compound, space group, theory, remark, result
GaBAs₂, P4̄m2, LDA, -, cell volume 70.00 Å³; number of formula units Z 1
AlB₅P₆, Amm2, PBE+D3(BJ), -, cell volume 392.0 Å³; number of formula units Z 2
HfRu₂NiGe₂, P4̄m2, PBEsol, -, cell volume 88.57 Å³; number of formula units Z 1
Nb₂Ru, Fmmm, PBEsol, doubtful: it relaxed to a cell whose proportions differ from the given one's by over 8%, cell volume 194.2 Å³; number of formula units Z 4
zinc oxide (ZnO), I4/m, PBEsol, -, cell volume 225.5 Å³; number of formula units Z 8
chalcopyrite GaSb₀.₅As₀.₅, -, r²SCAN+rVV10, -, cell volume 405.1 Å³; number of atoms in the cell 16
Ag₂CdGeS₄, I4̄2m, HSE06, -, cell volume (Z = 2) 372.2 Å³
Ge₃Sn₈C₃, Cm, PBE+D3(BJ), -, cell volume (Z = 2) 672.0 Å³
Ca3Hf5O3N5, P4/mmm, r2SCAN, -, cell volume (16 atoms) 196.0 Å³
Sc₂ZrN₂, R3̄m, PBEsol, -, "cell volume (hexagonal axes, Z = 3) 211.8 Å³; volume per atom 14.12 Å³"
beta-NiZn, Pm3̄m, r2SCAN, -, cell volume 23.12 Å³; number of formula units Z 1
Ti₃GeO₈, Cmmm, r2SCAN, -, cell volume 243.4 Å³; number of formula units Z 2
Sb₂InS₄Cl, P1̄, PBEsol, doubtful, cell volume 174.8 Å³; number of formula units Z 1
Li₅VO₅, C2/m, CAM-B3LYP, -, cell volume (Z = 2) 188.5 Å³
CaZn3Ta4N4O8, P-42m, PBEsol, -, cell volume 230.1 Å³; number of formula units Z 1
RbNaCa2Cl6, R3, r²SCAN+rVV10, -, cell volume (hexagonal axes) 846.6 Å³; number of formula units Z 3